Li$_{2}$MoTe$_{4}$ (space group I$\bar{4}$2m), at a pressure of 1 GPa; r²SCAN+rVV10; lattice constant a 6.347 Å; lattice constant c 10.66 Å; density 4.798 g/cm³; mean distance to the nearest neighbour 2.589 Å; shortest distance from Mo to its first shell of neighbours 2.536 Å; longest distance from Mo to its first shell of neighbours 2.536 Å
K$_{3}$Tm$_{2}$BiSe$_{6}$ (space group C2/m); r²SCAN+rVV10; electron density of states mass 1.3 m_e; effective density of conduction states at 300 K 3.8e+19 per cm³; distance to the next conduction band 0.25 eV; hole mass 1.4 m_e; hole density of states mass 5.2 m_e; effective density of valence states at 300 K 3e+20 per cm³
Cmcm CrB(010) on Pnma NdScO3(101); r²SCAN+rVV10 (remark: this method failed a lab check: work of separation); work of separation 2.95 J/m²
BaCdSbF (space group P4/nmm); r²SCAN+rVV10; rms displacement along one axis at 298 K (Ba) 0.108 Å; rms displacement along one axis at 298 K (Cd) 0.122 Å; rms displacement along one axis at 298 K (Sb) 0.109 Å; rms displacement along one axis at 298 K (F) 0.119 Å
CaP (space group P$\bar{6}$2m), Si-on-P substitution, Wyckoff position 2e at (0, 0, 0.3); r²SCAN with HSE06 band edges; emission width at 300 K (hole capture at charge -1) 0.27 eV
MnTeO$_{4}$ (space group I4$_{1}$md); r²SCAN+U; density 5.81 g/cm³; energy above competing phases 69 meV/atom; states at Fermi level 0.21 per eV per atom
TiSnS$_{3}$ (space group P2$_{1}$/m); r²SCAN+rVV10; electrons per atom (filled shells, Ti 3d) 2.6; band centre from the Fermi level (filled shells, Ti 3d) -3.44 eV; electrons per atom (filled shells, Sn 5s) 1.7; band centre from the Fermi level (filled shells, Sn 5s) -6.06 eV; electrons per atom (filled shells, Sn 5p) 1.7; electrons per atom (filled shells, S 3p) 4.6
amorphous Ga-Zr-In-Zn-O (cation ratio Ga:Zr:In:Zn = 35:25:23:17); r²SCAN+rVV10 (remark: a learned potential made the glass); density 5.659 g/cm³; Young's modulus 110.963 GPa; mean coordination of the cations 5.238; mean bond length 2.044 Å; formation energy -2.348 eV/atom
Cs$_{6}$At$_{2}$Br$_{3}$ (space group C2/m); r²SCAN+rVV10; electrons outside the atoms per formula unit 0.40
ScZr$_{2}$Cu (space group I4/mmm); r2SCAN meta-GGA; field gradient Vzz (Sc) -0.05 ×10²¹ V/m²; field gradient's asymmetry (Sc) 0.00; quadrupole coupling size (Sc) 0.270 MHz; highest NQR line (Sc) 0.058 MHz; field gradient Vzz (Cu) -2.17 ×10²¹ V/m²; field gradient's asymmetry (Cu) 0.00
Rb$_{2}$MoS$_{4}$ (space group Pnma); r²SCAN+rVV10; energy above hull 0.0 meV/atom; cohesive energy 3.99 eV/atom; density 3.18 g/cm³
P-6m2 TaN(11-20) on R-3m Sr3V2O8(0001); r²SCAN+rVV10 with HSE06 band edges (remark: this method failed a lab check: a barrier's change between two metals on one substrate); electron barrier 0.52 eV; hole barrier 4.71 eV
Li$_{2}$TlInTe$_{4}$ (space group I$\bar{4}$); r²SCAN+rVV10 shifted to the HSE06 gap; refractive index at 589 nm (across c) 3.57; refractive index at 589 nm (along c) 3.63
KNaVSe3 (space group C2/c); r²SCAN+rVV10 shifted to the HSE06 gap; refractive index at long wavelengths 2.52; electronic permittivity 6.37; refractive index at 589 nm 2.94; birefringence at long wavelengths 0.373; birefringence at 589 nm 0.572; onset of direct absorption at 1 per μm 1.43 eV
Mg$_{8}$RhAg$_{2}$ (space group C2/m); r2SCAN meta-GGA; nearest neighbours (Mg–Rh) 2.64 Å; nearest neighbours (Mg–Ag) 2.80 Å
NaIn3Cr2Cl9 (space group C2/m); r²SCAN+U+rVV10; magnetisation 0.22 T
Li$_{11}$Nb$_{12}$O$_{36}$ (space group P1); r2SCAN meta-GGA; shear modulus 66 GPa; Young's modulus 164 GPa
Mo$_{4}$Rh$_{5}$Zn(110) (space group P4/mmm), 3.9 Å slab; WC; work function 4.29 eV
KCuS (space group Pnma); r2SCAN meta-GGA; volume 29.4 Å³ per atom
C12H19N3O2 (space group P-1); r²SCAN+rVV10; elastic constant (C24) 0.4 GPa; elastic constant (C25) -1.2 GPa; elastic constant (C26) -1.5 GPa; elastic constant (C34) 6.1 GPa; elastic constant (C35) -5.3 GPa; elastic constant (C36) -1.3 GPa
Cs$_{2}$SnBr$_{5}$F (space group I4mm); r²SCAN+rVV10; energy above hull 31 meV/atom; cohesive energy 3.18 eV/atom; density 4.40 g/cm³; formation energy with spin-orbit coupling -1.693 eV/atom
Rb$_{2}$NaP (space group P6$_{3}$/mmc), ε$_{biax}$ = +0.75% in the (0001) plane; DFT-LDA (remark: without LO-TO splitting); top optical phonon 178 cm⁻¹
Ge$_{7}$Si$_{25}$ (space group P1), Sb-on-Ge substitution, 1a position (1.0, 0.99, 0.25), optimal growth conditions for forming this defect; r²SCAN with HSE06 band edges; formation energy with Fermi level at valence band top (charge +1) 0.17 eV; formation energy with Fermi level at valence band top (charge 0) 1.21 eV
GeRuSe (space group Pmn21); r2SCAN meta-GGA; distance to the next valence band 0.00 eV
InGaN$_{2}$ (space group Pmc2$_{1}$), Ga–In antisite pair, charge: 0; r2SCAN meta-GGA; energy to exchange two nearby atoms 0.15 eV
CaPtSi$_{3}$ (space group I4mm); r²SCAN + SOC (remark: The undoped crystal's own electrons and holes change the coefficient by 10 μV/K or more up to 10²¹ per cm³ at 300 K, up to 10²¹ at 600 K and up to 10²¹ at 900 K, and the second set's often at heavier doping and lower temperature too. Those values, of which some even have their sign reversed, hang on the overlap, and on giving electrons and holes the same relaxation time); undoped Seebeck coefficient (300 K) -1 μV/K; undoped Seebeck coefficient (600 K) -2 μV/K; undoped Seebeck coefficient (900 K) -4 μV/K
Ti$_{5}$N$_{2}$ (space group C2/c); r2SCAN meta-GGA; plasma frequency 2.07 eV; rms Fermi velocity 2.04 ×10⁵ m/s; resistivity times mean free path 25.3 ×10⁻¹⁶ Ω m²; lowest plasma frequency 1.87 eV; highest plasma frequency 2.37 eV; resistivity times mean free path along best axis 19.7 ×10⁻¹⁶ Ω m²
P63/mmc Ta2AlC(0001) on P-1 In4Sn3O12(001); r²SCAN+rVV10 with HSE06 band edges (remark: this method failed a lab check: a barrier's change between two metals on one substrate); electron barrier -0.75 eV; hole barrier 3.53 eV
Na14Cd2O9 (space group P-3), Co on Cd's site, in the growth that favours it most; r²SCAN with HSE06 band edges; formation energy with Fermi level at valence band top (charge +2) -2.46 eV; formation energy with Fermi level at valence band top (charge +1) -1.78 eV; formation energy with Fermi level at valence band top (charge 0) 0.28 eV
As$_{2}$Se$_{3}$ (space group C2/m), +3% strain along the [100] axis, no transverse cell relaxation; PET-OMat-S+D3(BJ) (machine-learned potential); energy relative to the unstrained cell 2.788 meV/atom; uniaxial stress, positive in tension 1.150 GPa
Ti2IrAuAl2 (space group P-6m2); r2SCAN meta-GGA; log moment slope with log volume 2.05; hydrostatic bulk modulus 155 GPa
La$_{2}$Ir$_{4}$Ge$_{3}$P (space group P$\bar{4}$m2); r2SCAN meta-GGA; resistivity times mean free path along worst axis 85.4 ×10⁻¹⁶ Ω m²